## YZr9O20 (space group P1)
r²SCAN results
cell volume V: 346.5 Å³
number of formula units Z: 1